First-principles data

| compound | symmetry | theory | result |
|---|---|---|---|
| Sn7Ge4Si | P3m1 | MACE-MPA-0 (machine-learned potential) | cell volume V 356.5 Å³; number of atoms in the cell 12 |
| Ta2Nb2CN3 | P4/mmm | DFT (r2SCAN) | cell volume V 86.59 Å³; number of formula units Z 1 |
| body-centered cubic molybdenum | - | r2SCAN+D3 | cell volume V (2 atoms) 30.88 Å³ |
| CdSn3Zn2O6 | P4mm | rev-vdW-DF2 | cell volume V (Z = 1) 206.4 Å³; volume per atom 17.20 Å³ |